{"formula": "RuCu4", "sg": "R-3m", "xc": "r2SCAN+rVV10", "cell volume V (hexagonal axes, 15 atoms) [Å³]": 178.7}
{"formula": "Zr3Ru4P4", "sg": "Immm", "xc": "r²SCAN", "cell volume V (22 atoms) [Å³]": 330.7}
{"formula": "Sr2CdAl7", "sg": "P-4m2", "xc": "PBEsol", "cell volume V (10 atoms) [Å³]": 220.8, "volume per atom [Å³]": 22.08}
{"formula": "KCd(NO2)3", "sg": "R3", "xc": "r²SCAN", "cell volume V (hexagonal axes) [Å³]": 450.4, "number of atoms in the cell": 33, "volume per atom [Å³]": 13.65}